[r²SCAN+rVV10] BiSbSi2Te6 (R3, #146): unit cell volume (hexagonal axes) = 990.0 Å³, number of atoms in the cell = 30
[LDA] beta-MoNi4: unit cell volume (Z = 2) = 109.3 Å³, volume per atom = 10.93 Å³
[SevenNet-0 (machine-learned potential)] ordered Ga0.125Al0.875 (R-3m, #166) (remark: doubtful: it relaxed to a cell whose proportions differ from the given one's by over 8%): unit cell volume (hexagonal axes, 24 atoms) = 400.2 Å³
[r²SCAN+D3(BJ)] TaNb3Se8 (R3m, #160): unit cell volume (hexagonal axes) = 795.0 Å³, number of formula units Z = 3
[LDA] LiGeF3 (R3m, #160): unit cell volume (hexagonal axes, Z = 3) = 182.8 Å³
[r2SCAN] Lu3InS6 (Fdd2, #43): unit cell volume = 1907 Å³, number of atoms in the cell = 80
[MACE-MPA-0 (machine-learned potential)] Hf4CN3 (Cmmm, #65): unit cell volume (Z = 2) = 188.4 Å³, volume per atom = 11.77 Å³
[HSE06+D3] TlW2SbSe6 (Pc, #7): unit cell volume = 457.8 Å³, number of atoms in the cell = 20, volume per atom = 22.89 Å³
[r2SCAN] Na2In2GeSe6 (Cc, #9): unit cell volume (44 atoms) = 1287 Å³
[HSE06] ordered Nb4Mo0.5W0.5 (P-1, #2): unit cell volume = 173.2 Å³, number of atoms in the cell = 10
[MACE-MPA-0 (machine-learned potential)] ScTiNO2 (Imma, #74): unit cell volume (20 atoms) = 218.1 Å³
[r2SCAN] Sc4NiCu (F-43m, #216): unit cell volume (96 atoms) = 1820 Å³, volume per atom = 18.96 Å³